AgRhZr4 (Cmmm, No. 65) by r2SCAN meta-GGA → cell volume 242.1 Å³, number of formula units Z 2
InRhLi2O4 (P-3m1, No. 164) by optB86b-vdW → unit cell volume (Z = 1) 101.6 Å³, volume per atom 12.70 Å³
Sn2Pb2SSe2Te (Pmm2) by r2SCAN meta-GGA → volume of the unit cell 239.6 Å³, number of formula units Z 1
Sn2Si7C (P1, No. 1) by DFT (PBEsol) (remark: doubtful: it relaxed to a cell whose proportions differ from the given one's by over 8%) → unit-cell volume (10 atoms) 198.7 Å³
B2Se3 (Cmc21, No. 36) by r2SCAN meta-GGA → volume of the conventional unit cell (20 atoms) 348.1 Å³
GaAl2Ni6Y6 (Immm, No. 71) by PET-OMat-S (machine-learned potential) → volume of the unit cell 562.8 Å³, number of formula units Z 2
In2ScAlO6 (P-6m2) by DFT (PBEsol) → cell volume V (10 atoms) 118.4 Å³
Ni21Ga7B (R-3) by r2SCAN meta-GGA → cell volume V (hexagonal axes) 953.5 Å³, number of formula units Z 3, volume per atom 10.96 Å³
InSb2O6 (P42/mnm, No. 136) by DFT (PBEsol) → unit cell volume 229.3 Å³, number of formula units Z 2
Cu2Mg3Ca2 (Cmmm, No. 65) by r2SCAN meta-GGA → volume of the conventional unit cell (14 atoms) 327.5 Å³, volume per atom 23.39 Å³
In3GaN4 (P-43m) by SevenNet-l3i5 (machine-learned potential) → cell volume 119.5 Å³, number of atoms in the cell 8
Hf3TiN5 (P63/mmc) by r2SCAN meta-GGA → cell volume V 213.7 Å³, number of formula units Z 2
ZnMg2O3 (P-3m1, No. 164) by PET-MAD-S 1.6 (machine-learned potential) → unit-cell volume 56.71 Å³, number of formula units Z 1
Zn4CuAs3 (P-6m2, No. 187) by PET-OMat-S (machine-learned potential) → unit cell volume 150.7 Å³, number of formula units Z 1
AuCa2N (Cmcm, No. 63) by DFT (PBE) → volume of the conventional unit cell 321.8 Å³, number of atoms in the cell 16
SnK2Cs2GeF12 (C2, No. 5) by HSE06 hybrid DFT → cell volume 809.1 Å³, number of formula units Z 2, volume per atom 22.47 Å³
Mn2HfPb3O9 (P-3m1, No. 164) by SevenNet-l3i5 (machine-learned potential) → cell volume (15 atoms) 191.0 Å³, volume per atom 12.73 Å³
MnP-type WP by DFT (PBEsol) → unit cell volume 114.2 Å³, number of formula units Z 4
V2Al2PtTe7 (P-3m1, No. 164) by r2SCAN+rVV10 → conventional cell volume 335.3 Å³, number of atoms in the cell 12
Ag2SnH6 (Fm-3m) by DFT (PBEsol) → cell volume (36 atoms) 362.4 Å³
UKOS2 (P21/m, No. 11) by r2SCAN+rVV10 → unit cell volume 248.3 Å³, number of atoms in the cell 10, volume per atom 24.83 Å³
lautite (CuAsS) by SevenNet-l3i5 (machine-learned potential) → cell volume V (Z = 4) 238.3 Å³
quartz-type BPO4 (P3121) by SevenNet-0 (machine-learned potential) → cell volume V 179.3 Å³, number of atoms in the cell 18, volume per atom 9.960 Å³
Ti4PbO9 (C2, No. 5) by SG4 → unit cell volume (28 atoms) 377.7 Å³
CdY5As4 (I4/m, No. 87) by r2SCAN meta-GGA → conventional cell volume (Z = 2) 507.6 Å³
Ti2GeSi2 (Immm, No. 71) by PET-OMat-S (machine-learned potential) → cell volume V (Z = 2) 155.2 Å³
TaBaSbO6 (P312, No. 149) by TM → unit cell volume (9 atoms) 141.8 Å³
Ru2Zr2AsP (P-6, No. 174) by DFT-LDA → unit-cell volume 274.7 Å³, number of formula units Z 3
fluorite-type SnO2 (Fm-3m, No. 225) by DFT-LDA → cell volume V (12 atoms) 128.7 Å³
ZnMg3O4 (R-3m, No. 166) by MACE-MPA-0+D3(BJ) (machine-learned potential) → cell volume (hexagonal axes) 227.6 Å³, number of formula units Z 3
ZnCdS2 (P-4m2, No. 115) by DFT (PBEsol) → conventional cell volume 87.22 Å³, number of formula units Z 1, volume per atom 21.81 Å³
NaTaN2 (R-3m) by PET-MAD-S 1.6 (machine-learned potential) → volume of the unit cell (hexagonal axes, Z = 3) 141.9 Å³